According to r2SCAN+rVV10, C₁₁H₁₁ClN₄O₂ in Cc has a C 2p electron count per atom (filled states) of 2.6, a band center ε_2p − E_VBM of occupied C states of -5.64 eV, a H 1s electron count per atom (filled states) of 0.6, a band center ε_1s − E_VBM of occupied H states of -6.28 eV, an O 2p electron count per atom (filled states) of 4.7 and a band center ε_2p − E_VBM of occupied O states of -3.66 eV.

At the r2SCAN level, Hf3Au4Ge2 in P-62m shows a Hf 5d electron count per atom (filled states) of 3.1, an occupied Hf 5d band center relative to the Fermi level of -3.03 eV, an Au 5d electron count per atom (filled states) of 9.5, an occupied Au 5d band center relative to the Fermi level of -5.63 eV, a Ge 4s electron count per atom (filled states) of 1.3 and an occupied Ge 4s band center relative to the Fermi level of -10.08 eV.